| Formula | Symmetry | System | Method | Remark | Result |
|---|---|---|---|---|---|
| Ti2S | Pnma | - | r2SCAN | - | mean Bader atomic volume of titanium 12.1 Å3; mean Bader atomic volume of sulfur 18.7 Å3 |
| Pd3MnCa2Sb4 | P-4m2 | - | HSE06 | - | calculated band-gap energy 0.0 eV |
| Cu(111) on Ta2C(01−12) (anti-CdI2 structure) | - | - | r2SCAN+rVV10 | - | work of separation 3.44 J m⁻²; work of adhesion Wad (at most 2γ_metal) 3.44 J m⁻²; wetting angle θ 31.3 deg; vertical distance across the interface 1.80 Å |
| Na5Pr4Si4O16F | I-4 | Al on Si's site | r2SCAN with HSE06 band edges | 4f levels left out | acceptor ionization energy (−/0) 1.32 eV; (−/0) acceptor level below the conduction band 4.92 eV |
| SnCo6Y12 | Im-3 | - | r2SCAN | - | local magnetic moment on Y -0.13 Bohr magnetons; local magnetic moment on Co 0.97 Bohr magnetons |
| Sn2PdRhBa | I-4m2 | - | r2SCAN | - | ρλ along the worst axis 25.4 ×10⁻¹⁶ Ω m² |
| BaSrOCl2 | C2/m | - | an estimate of Ce³⁺'s light (r2SCAN+U ΔSCF and a learned potential's force constants) | - | estimated ΔE_Stokes(Ce³⁺) 0.37 eV; predicted full width at half maximum of each of the two Ce³⁺ emission sub-bands at room temperature 250 meV |
| zinc-blende ZnS | F-43m | S-site Si (Si_{S}), growth conditions most conducive to defect formation | r2SCAN with HSE06 band edges | - | defect formation energy E^f for a mid-gap Fermi level 2.95 eV |
| HgMgNa2F6 | R3 | - | PBEsol | - | V/N 13 Å³/atom |
| SnZr4C2Se | P-6m2 | - | vdW-DF3-opt2 | - | V/N 17 Å³/atom |
| Zn(BF4)2 | C2/c | - | r2SCAN+rVV10 | - | formation enthalpy -2.9 eV atom⁻¹ |
| CeLa2Cs3S6 | C2/m | - | r2SCAN+rVV10 | - | La-site Vzz 6.79 ×10²¹ V/m²; ηQ(La) 0.00; abs(CQ) for La 33.8 MHz; highest ν_NQR(La) 7.25 MHz |